We ran r²SCAN on SrGaSbO (space group P63mc, no. 186) and found that its number of electrons in occupied 4s states per Ga atom is 1.0, its VBM-referenced center of mass of the occupied Ga 4s partial DOS is -6.91 eV, its number of electrons in occupied 4p states per Ga atom is 1.7, its VBM-referenced center of mass of the occupied Ga 4p partial DOS is -4.32 eV, its number of electrons in occupied 5s states per Sb atom is 1.5 and its VBM-referenced center of mass of the occupied Sb 5s partial DOS is -9.19 eV.